Calculated properties

| formula | method | remark | result | experiment |
|---|---|---|---|---|
| Fd-3m Si(110) on Pm-3m Sr3BiN(110) | r²SCAN+rVV10 with HSE06 band edges | - | CBO (Si − Sr₃BiN) 0.24 eV | - |
| cubic CdSe(110)/ZnTe(110) heterointerface | r²SCAN+rVV10 with dielectric-dependent hybrid r²SCAN band edges | this method missed its lab check | CBO (CdSe − ZnTe) -1.47 eV | the interface of ZnTe with CdSe: conduction band offset = 1.35 eV (ZnTe's edge is the higher, film) |